DFT results

Formula, Space group, Case, Theory, Remark, Result
rutile VO₂, -, spins up-up-down-down, DFT-r2SCAN, -, magnetization M 0.00 μB/atom
BiPd, No. 194, -, DFT-r2SCAN, -, rms Fermi velocity 1.04 ×10⁶ m/s; logarithmic average phonon frequency ω_log 7.8 meV; α²F(ω)/ω-weighted RMS phonon energy 9.6 meV; λ⟨ω²⟩ 42 meV²; median phonon energy weighted by α²F(ω)/ω 7.6 meV; phonon cutoff energy 22 meV
AgPdS4, C2/m, -, r2SCAN+rVV10, -, volume per atom 22.4 Å³ per atom
Tl₂O₂ClI, No. 25, -, r2SCAN+D3(BJ), -, highest Γ-point phonon frequency of the simulation cell 549.1 cm^-1
PtIr₂Sc₄, No. 166, -, DFT-r2SCAN, -, interband imaginary permittivity ε″ at 3 eV 9.4; interband imaginary permittivity ε″ at 5 eV 13
LiLa2O3H, Immm, -, DD-RSH-CAM, -, calculated Eg^dir 4.673 eV
Fe₃Mn₃Cr₂Ti₃Zr, No. 156, -, DFT-r2SCAN, the magnetic order is undecided, magnetization M 0.00 μB/atom
MgAg₂SbSe₄, No. 82, -, DFT-HSE06, -, size of the largest magnetic moment inside any selenium atomic sphere 0.14 μB